{"compound": "ZrTi3O8", "space_group": "P-4m2", "method": "DFT (PBE)", "unit cell volume (12 atoms) [Å³]": 149.0}
{"compound": "Sc2GeAt2", "space_group": "R-3m", "method": "r2SCAN+D3(BJ)", "volume of the conventional unit cell (hexagonal axes, Z = 3) [Å³]": 445.6}
{"compound": "SrEuNiO2Br2", "space_group": "I4mm", "method": "r2SCAN+U", "unit cell volume [Å³]": 275.1, "number of formula units Z": 2}
{"compound": "BaTi2Ir2", "space_group": "I4/mmm", "method": "r2SCAN meta-GGA", "volume of the unit cell (Z = 2) [Å³]": 212.8}
{"compound": "TaVO5", "space_group": "P21/c", "method": "r2SCAN+U", "cell volume V (56 atoms) [Å³]": 913.9}
{"compound": "ZnRh2In", "space_group": "Fm-3m", "method": "vdW-DF-cx", "unit-cell volume (Z = 4) [Å³]": 239.5}
{"compound": "Zr2WRh", "space_group": "P4/mmm", "method": "OFR2", "unit cell volume [Å³]": 71.49, "number of atoms in the cell": 4, "volume per atom [Å³]": 17.87}
{"compound": "γ′-tetrairon nitride", "space_group": "Pm-3m", "method": "DFT (PBE)", "volume of the unit cell [Å³]": 54.54, "number of formula units Z": 1}